Simulation summary

BEEF-vdW predicts that O'3-NaNiO2 (C2/m) has a total spin moment of 1.0 μB/formula unit.
r²SCAN predicts that OsOF₃ (P2₁2₁2₁) has a M_tot of 0.00 μB per formula unit.
r²SCAN gives PdLu₂O₄ (Cmce) a total magnetic moment per formula unit of 0.00 μB.
r²SCAN predicts that Pt₅Nb₃Ti₄B₁₅ (P3m1) has a net magnetic moment of 0.00 μB per formula unit.
WC gives CuNi₃ (Pmmm) a M_tot of 1.54 μB per formula unit.
r2SCAN+rVV10 predicts that ScGdCs₂Se₄ (P3̄m1) has a M_tot of 0.00 μB per formula unit.
MS-B86bl predicts that MnTl₂SiS₄ (I4̄2m) has a net magnetic moment of 0.00 μB/formula unit.
r²SCAN gives Ga₅NiSc (P4/mmm) a net moment per formula unit of 0.00 μB.